DFT results

With r2SCAN+rVV10, we obtain for PtGeSe (R3) a max(m$_{e}$*, m$_{h}$*) over all directions of 0.38 m₀.